Simulation summary

With DFT (r2SCAN), we obtain for hexagonal AuNb4GeC2 (P-6m2, hexagonal) a calculated energy gap including spin-orbit interaction of 0.00 eV.
Calculations on CsMgCoH6 (P312) with DFT (r2SCAN) yield an energy above the ground-state hull of 0.0 meV/atom, a crystal binding energy relative to isolated atoms of 2.62 eV/atom and a density ρ of 3.10 g/cc.
With r²SCAN + spin-orbit coupling, we obtain for orthorhombic IrAsSe (Pca2_1, orthorhombic) an intrinsic conductivity per unit relaxation time (σ/τ) at T = 900 K of 0.0017 ×10¹⁸ per Ω m s.
Calculations on rhombohedral SnZnRu2Sc4 (R-3m, rhombohedral) with DFT (r2SCAN) yield a 11 component of the elastic stiffness tensor in Voigt notation of 179 GPa, a 12 component of the elastic stiffness tensor in Voigt notation of 93.3 GPa, a 13 component of the elastic stiffness tensor in Voigt notation of 83.8 GPa, a 33 component of the elastic stiffness tensor in Voigt notation of 179 GPa, a 44 component of the elastic stiffness tensor in Voigt notation of 38.7 GPa and a 14 component of the elastic stiffness tensor in Voigt notation of -9.3 GPa.